Calculated properties

With r2SCAN+rVV10, we obtain for MgPSe₂S (space group C2/m) a unit-cell volume of 459.4 Å³ and a number of formula units Z of 4. With PBEsol, we obtain for RbCdBr3 (space group Pm-3m) a unit-cell volume (5 atoms) of 162.7 Å³.